Simulation summary

| Crystal | Symmetry | Theory | Remark | Result |
|---|---|---|---|---|
| LaFeO3 (lanthanum ferrite) | P4/mbm, no. 127 | PBEsol | doubtful | cell volume V (Z = 2) 111.3 Å³ |
| U3Si (triuranium silicide) | I4/mmm, no. 139 | PBEsol | - | unit cell volume (Z = 4) 294.2 Å³ |